Crystal	Space group	Method	Complexity factor of the electrons in HSE06	Electron mass in HSE06, in the lightest direction [mₑ]	Electron mass in HSE06, in the heaviest direction [mₑ]	Least vertical distance from the electrons' band to the next, near its edge, in HSE06 [eV]	Assured complexity factor of the electrons in HSE06	Assured density-of-states mass of the electrons in HSE06 [mₑ]
InGaN<sub>2</sub>	I-42d	HSE06	0.9	0.13	0.13	2.44	0.9	0.13